First-principles data

| Crystal | Space group | Functional | Unscreened Drude plasma frequency ħω_p [eV] | Minimum Drude plasma frequency over polarization directions [eV] | Lowest plasmon energy [eV] | Negative of the ratio of the real to the imaginary part of the permittivity at 633 nm | Solar absorptance of an opaque sample [%] | VLT (10 nm film) [%] |
|---|---|---|---|---|---|---|---|---|
| ScZrRuRh | P4mm | r2SCAN meta-GGA | 3.60 | 3.05 | 11.71 | 0.06 | 44 | 30 |